DFT results

1. Br1 Mn2 O3 [Pnma]: r2SCAN+U cell volume 328.8 Å³, number of atoms in the cell 24
2. Ge1 Sb2 Zn1 [R3m]: r2SCAN unit cell volume (hexagonal axes) 344.1 Å³, number of atoms in the cell 12
3. Al2 Mn1 [P6/mmm]: PBEsol (remark: not the ground state) unit cell volume (3 atoms) 40.12 Å³
4. La1 Ru3 Sb1 Si1 [P-6m2]: PBEsol unit cell volume 108.5 Å³, number of atoms in the cell 6